DFT results

r2SCAN with HSE06 band edges run on α-PbO2-type MgF2, native F interstitial finished: FWHM at 300 K of the luminescence from electron capture by a centre of charge 0 = 1.03 eV
r2SCAN with HSE06 band edges run on cubic BaF2 [Fm-3m], Sr on Ba's site finished: number of unpaired electrons in the +1 charge state = 1, number of unpaired electrons in the 0 charge state = 0.00, number of unpaired electrons in the -1 charge state = 1